Calculated properties

r²SCAN predicts that PbTl3K3O8 [R-3m, #166] has a volume per atom of 16.7 Å3/atom.

r²SCAN gives Pd3Zr25Ge12 [I4/mcm, #140] a shear elastic modulus of 55 GPa and a Young's modulus (Y) of 144 GPa.

r²SCAN gives ZnCuRhBa [R3m, #160] an average QTAIM atomic volume of Ba of 29.6 Å^3, an average QTAIM atomic volume of Rh of 24.5 Å^3, an average QTAIM atomic volume of Cu of 17.9 Å^3 and an average QTAIM atomic volume of Zn of 18.2 Å^3.

r²SCAN gives Pt3NiSc2 [Cmmm, #65] an interband contribution to ε2 at 3 eV of 17 and an interband contribution to ε2 at 5 eV of 9.9.

GW (G0W0 from r2SCAN) predicts that Hf7CeO16 [P-1, #2] has a spectral weight of the quasiparticle peak at the VBM of 0.76 and a Z factor at the conduction band edge of 0.60.

r²SCAN predicts that InMo2N3 [P-6m2] has a volume per atom of 11.9 Å3/atom.

r2SCAN + SOC predicts that p-type transport in SnSrSiO5 [C2/c, #15] has a S (600 K, doping 1e+18 cm⁻³) of 750 μV/K, a S (600 K, doping 1e+19 cm⁻³) of 552 μV/K, a S (600 K, doping 1e+20 cm⁻³) of 353 μV/K and a S (600 K, doping 1e+21 cm⁻³) of 154 μV/K.

r²SCAN predicts that the (100) surface of Co4Al3Si [P4/mmm] (ending in half a plane of Co over Al3Si) has a surface energy per unit area of 2.86 J/m2.

r²SCAN predicts that beta-WLa2O6 has a minimum W–O interatomic distance of 1.78 angstrom and a minimum La–O interatomic distance of 2.32 angstrom.

r²SCAN gives LaMg2AgAu4 [R-3m] an EFG tensor eigenvalue Vzz for La of -3.84 ×10²¹ V/m², an asymmetry parameter of the electric field gradient at La of 0.00, a La quadrupolar coupling constant CQ (absolute value) of 19.1 MHz, a frequency of the uppermost La NQR line of 4.10 MHz, an EFG tensor eigenvalue Vzz for Mg of 1.84 ×10²¹ V/m² and an asymmetry parameter of the electric field gradient at Mg of 0.00.

r²SCAN predicts that Mo5As4 (100) [I4/m, #87] (terminated by As over Mo) has a surface energy per unit area of 1.44 J/m2.

r²SCAN predicts that Sn2GaNa [Pna21, #33] has a volume per atom of 26.8 Å3/atom.

r²SCAN gives Mn2Cd3SeTe4 [I-4m2, #119] (remark: not the ground state) a mass per unit volume of 5.293 g/cm3, an avg. NN distance rNN of 2.744 angstrom, a length of lattice vector a of 4.545 angstrom, a c-axis length of 31.48 angstrom and a mean distance d_avg of the 4 nearest atoms from the Mn site of 2.676 angstrom.

r2SCAN+rVV10 predicts that ZnCa3P [Pnma, #62] has a hull distance of 66 meV atom⁻¹, an atomisation energy per atom of 3.09 eV/atom and a mass per unit volume of 2.61 g/cm3.

r²SCAN gives Ta2SrO6 [P4/mmm, #123] (300 K) a lattice contribution to the thermal conductivity parallel to a of 9.3 W m-1 K-1, a lattice thermal conductivity κl in the b direction of 9.3 W m-1 K-1 and a lattice thermal conductivity κl in the c direction of 6.4 W m-1 K-1.

r²SCAN gives Pd5Mn2Sb [Pbam, #55] a Sb quadrupolar coupling constant CQ (absolute value) of 54.9 MHz and a frequency of the uppermost Sb NQR line of 16.5 MHz.

r2SCAN+rVV10 gives ordered LaSb0.25As0.75 [Pmmm, #47] an average QTAIM atomic volume of La of 23.4 Å^3, an average QTAIM atomic volume of Sb of 41.9 Å^3 and an average QTAIM atomic volume of As of 36.9 Å^3.

r²SCAN predicts that KNaCu2Se2 [P-3m1] has a minimum Cu–Se interatomic distance of 2.38 angstrom, a minimum Na–Cu interatomic distance of 3.11 angstrom and a minimum K–Se interatomic distance of 3.39 angstrom.

r2SCAN + SOC predicts that p-type transport in AgSrAsO4 [Cmcm, #63] has a highest power factor normalised by the relaxation time at 300 K of 21 ×10¹⁰ W/(m K² s), a highest power factor normalised by the relaxation time at 600 K of 45 ×10¹⁰ W/(m K² s) and a highest power factor normalised by the relaxation time at 900 K of 56 ×10¹⁰ W/(m K² s).

r2SCAN+rVV10 gives Tl2PbSe2O8 [R-3m, #166] a bulk modulus of 47.2 GPa.

r²SCAN predicts that Y2BaF8 [P4/mmm, #123] (300 K) has a median mean free path of heat-carrying phonons of 17 nm, a median vg (heat carriers) of 2.7 km/s and a median lifetime of heat-carrying phonons of 7.3 ps.

HSE gives SrPbF6 [P312] a calculated Eg of 5.87 eV.

r²SCAN gives La2Zn4GaSi3 [P-4m2] an interband contribution to ε2 at 0.5 eV of 40, an interband contribution to ε2 at 0.75 eV of 39, an interband contribution to ε2 at 1 eV of 39, an interband contribution to ε2 at 1.25 eV of 31, an interband contribution to ε2 at 1.5 eV of 27 and an interband contribution to ε2 at 2 eV of 26.

PET-MAD-S 1.6 (machine-learned potential) gives AgInSn2 [P4/mmm] a heat of formation of 0.11 eV/atom.

r²SCAN gives Ga3Cu2Zr [Cmmm, #65] a Drude plasma frequency of 5.58 eV, an RMS Fermi velocity of 7.55 ×10⁵ m/s, a ρλ of 12.8 ×10⁻¹⁶ Ω m², a lowest Drude plasma frequency of 3.87 eV, a maximum Drude plasma frequency of 7.05 eV and a ρ0λ along the best axis of 7.78 ×10⁻¹⁶ Ω m².

r2SCAN+D3(BJ) gives δ-GaSe [P63mc, #186] (uniaxially strained by +1% along [11-20]) a lowest zone-center optical phonon frequency (negative if imaginary) of 12.14 cm^-1.

r2SCAN with HSE06 band edges predicts that the point defect V(P) in AgPS [Pnma, #62] (optimal growth conditions for forming the defect) has a defect formation energy at the valence band maximum (q = +1) of 0.71 eV, a defect formation energy at the valence band maximum (q = 0) of 1.19 eV and a defect formation energy at the valence band maximum (q = -1) of 1.91 eV.

r2SCAN with HSE06 band edges gives the point defect Cl(O) in Al2Sr2O5 [Ima2, #46] (8c (0.14, 0.05, 0.49)) a number of unpaired electrons in the +1 charge state of 0.00, a number of unpaired electrons in the 0 charge state of 1 and a number of unpaired electrons in the -1 charge state of 0.00.

r²SCAN predicts that Rb3Np(PO4)2 [C2/m] has a saturation magnetisation μ_0M_s of 0.20 T.

r²SCAN gives Ag2NaF6 [C2/c, #15] a volume per atom of 14.1 Å3/atom.

r²SCAN gives the (001) surface of Ti3Ta3Si4 [Amm2] (ending in Ti2Si2 over Si and, on the other side, ending in Si over Ti) a surface energy averaged over both terminations of 2.66 J/m2 and a directionally averaged mean tensile surface stress f of 2.1 N/m.

r²SCAN predicts that SrCeN2 [R-3m] has an rms atomic displacement of strontium per Cartesian direction at 298 K of 0.081 angstrom, an rms atomic displacement of cerium per Cartesian direction at 298 K of 0.065 angstrom and an rms atomic displacement of nitrogen per Cartesian direction at 298 K of 0.093 angstrom.